First-principles data

* CaScZn₄ (Pmmm): LDA unit-cell volume (Z = 1) 105.0 Å³, volume per atom 17.50 Å³
* Ca2SrBr6 (P-62m): vdW-DF2 conventional cell volume (9 atoms) 274.6 Å³, volume per atom 30.51 Å³
* Zr₃TiSe₈ (P4̄3m): PBEsol unit cell volume 272.7 Å³, number of formula units Z 1, volume per atom 22.72 Å³
* CsAu₃Se₂ (P3̄m1): PBEsol conventional cell volume (6 atoms) 177.8 Å³